First-principles data

| compound | space group | functional | result | observed |
|---|---|---|---|---|
| NiAs-type BeSe | - | hybrid DFT (HSE06) | computed energy band gap 1.11 eV | BeSe (F-43m): band gap = 4.0 eV |
| Sr$_{2}$NiPt$_{2}$ | Immm | DFT (r2SCAN) | plasma frequency 3.26 eV; Fermi velocity v$_{F}$ (rms) 4.45 ×10⁵ m/s; resistivity–mean free path product (ρλ) 22.4 ×10⁻¹⁶ Ω m²; ω$_{p}$,min 2.43 eV; highest plasma frequency ω$_{p}$ in any direction 3.76 eV; resistivity scaling figure of merit ρλ for the best axis 16.4 ×10⁻¹⁶ Ω m² | - |
| 1L Sb$_{2}$Te$_{3}$/Rh (111) interface | - | r2SCAN+rVV10 | ideal work of separation (unrelaxed) 2.000 J m⁻²; monolayer–substrate separation 2.207 Å; WF of the contact 5.132 eV; shift of the vacuum level caused by the 2D overlayer -0.642 eV | - |
| HfTcCoSn | F$\bar{4}$3m | DFT (r2SCAN) | average net Bader charge per Hf atom 1.47 e; average net Bader charge per Tc atom -0.99 e; average net Bader charge per Co atom -0.58 e; average net Bader charge per Sn atom 0.10 e | - |
| KAlS$_{2}$ | C2/c | r2SCAN+rVV10 | computed E$_{g}$^dir 4.05 eV | - |
| Co2Cu3Pt3 | Pm | PET-OMat-S (machine-learned potential) | V/N 13.2 Å³/atom | - |
| Mg2SiO4 | Fddd | r2SCAN shifted to the HSE06 gap | direct optical absorption onset E$_{onset}$ at 1 μm⁻¹ 6.38 eV; computed excess of the optical onset over the energy gap 0.39 eV; direct optical absorption onset E$_{onset}$ at 10 μm⁻¹ 7.31 eV; coefficient of direct absorption for 589 nm light 0.00 per μm; photovoltaic efficiency limit of a 0.5 μm film from direct optical transitions 0.0 % | - |
| Ag$_{3}$ZnGa$_{6}$ | P$\bar{3}$m1 | DFT (r2SCAN) | DOS at E$_{F}$ 0.28 per eV per atom | - |